First-principles data

When amorphous Zr57Ir26Ta17 is calculated with r2SCAN (remark: a learned potential made the glass), the DOS(EF) is 0.89 per eV per atom and the γ_band is 2.5 ×10⁻⁴ k_B/K per atom.